Compound & Space group & Case & Method & Result \\
\hline
pyrochlore Ta2Ca2O7 & - & - & r2SCAN & calculated lowest direct bandgap 2.77 eV \\
Ba4WN4I2 & P21 & - & r²SCAN+rVV10 & E_above_hull 0.0 meV per atom; cohesion energy 5.04 eV atom⁻¹; density 5.64 g/cm3; E_form (SOC) -1.454 eV atom⁻¹ \\
CoCaP4O12 & C2/c & - & r²SCAN+U & u_rms(Ca) along a at 298 K 0.089 Å; u_rms(Ca) along b at 298 K 0.083 Å; rms displacement of Ca along c at 298 K 0.118 Å; u_rms(Co) along a at 298 K 0.086 Å; u_rms(Co) along b at 298 K 0.086 Å; rms displacement of Co along c at 298 K 0.096 Å \\
ZrSc2N3 & Immm & uniaxially strained by -0.5% along [010] & SevenNet-l3i5 (machine-learned potential) & lowest optical phonon frequency at Γ (imaginary shown as negative) 168.0 1/cm \\
RuFePuU & F-43m & - & r2SCAN & electron occupation of the 6d subshell per uranium atom 3.0; mean energy of the filled uranium 6d states measured from the Fermi level -2.61 eV; electron occupation of the 5f subshell per uranium atom 2.9; mean energy of the filled uranium 5f states measured from the Fermi level -1.33 eV; electron occupation of the 6d subshell per plutonium atom 2.8; mean energy of the filled plutonium 6d states measured from the Fermi level -2.51 eV \\
TiGeVO6 & P42nm & gap: G0W0, wavelength: 193, period: 100, width: 30, height: 150 & Meep, on r²SCAN+U with the gap of VASP's G0W0 from r²SCAN & wire grid polarizer contrast ratio at 193 nm 40.4 dB; wire-grid transmission for the passed polarisation at 193 nm 28 % \\
SrLaAgAu & Amm2 & - & r2SCAN & density of states at the Fermi energy including spin-orbit interaction 0.75 per eV per atom \\
CuNiCa & Imma & - & r2SCAN & plasma frequency along the a axis 3.8 eV; b-axis plasma energy 3.3 eV; ħω_p,c 3.7 eV \\